Mobile electrons in wurtzite CdS (No. 186) was studied in HSE06 with spin–orbit coupling, where its thermoelectric power (TEP) at 900 K with doping of 1e+19 per cubic centimetre equals -226 μV/K and its thermoelectric power (TEP) at 900 K with doping of 1e+20 per cubic centimetre equals -81 μV/K.